DFT results

Crystal & Method & Conventional cell volume (Z = 2) [Å³] & Volume per atom [Å³] \\
\hline
beta-rubidium oxalate & DFT-r2SCAN & 256.8 & 16.05 \\